Simulation summary

| formula | space group | method | result |
|---|---|---|---|
| Ca4Li3KCl12 | Im-3, cubic | r2SCAN+rVV10 | max. NQR freq. (Cl) 3.46 MHz |
| PtLaRa2O6 | Fm-3m, cubic | r²SCAN | max. NQR freq. (O) 1.73 MHz |